Calculated properties

- Cs2ZnPdF6 (Fm-3m): r2SCAN+rVV10 D_calc 5.87 g/cm^3, energy of cohesion 3.79 eV per atom
- NaAlGe (P4/nmm): DFT (PBE) D_calc 3.13 g/cm^3, energy of cohesion 2.94 eV per atom, N(EF) 0.18 per eV per atom
- hexagonal rubidium telluride Rb2Te2 (P-62m): r2SCAN+rVV10 D_calc 3.79 g/cm^3, energy relative to competing phases 31 meV/atom, energy of cohesion 2.67 eV per atom
- orthorhombic KLi2BO3 (Amm2): DFT (PBEsol) D_calc 1.81 g/cm^3; vs observed: KLi2BO3 (Pnma): density 2.2 g/cm³ (single crystal, directly measured density)
- LiYb2ZnSn2 (P-6m2): r2SCAN meta-GGA D_calc 7.78 g/cm^3, energy of cohesion 2.87 eV per atom, N(EF) 1.288 per eV per atom
- rhombohedral indium aluminum fluoride InAlF6 (R-3): r2SCAN meta-GGA D_calc 4.25 g/cm^3, energy relative to competing phases 0 meV/atom, energy of cohesion 4.75 eV per atom
- orthorhombic potassium manganese chloride (KMnCl3) (Imma): r2SCAN+rVV10 D_calc 2.76 g/cm^3, energy relative to competing phases 7 meV/atom, energy of cohesion 3.62 eV per atom; vs observed: KMnCl3 (tetragonal perovskite): density 2.67 g/cm³ (flotation in toluene)
- BOF (P63/m): r2SCAN+rVV10 D_calc 2.90 g/cm^3, energy relative to competing phases 24 meV/atom, energy of cohesion 6.10 eV per atom
- tetragonal Ba4As2O (I4mm): r2SCAN+rVV10 D_calc 5.22 g/cm^3, energy relative to competing phases -30 meV/atom, energy of cohesion 4.36 eV per atom
- CaTa2N4 (Pnma): r2SCAN meta-GGA D_calc 9.16 g/cm^3, energy relative to competing phases -40 meV/atom, energy of cohesion 6.71 eV per atom
- NiPt2B2 (R-3m): DFT (PBE) D_calc 13.45 g/cm^3, energy of cohesion 5.79 eV per atom, N(EF) 0.39 per eV per atom
- orthorhombic zinc manganese oxide ZnMnO2 (Pmn21): r2SCAN+U D_calc 5.03 g/cm^3, energy relative to competing phases 14 meV/atom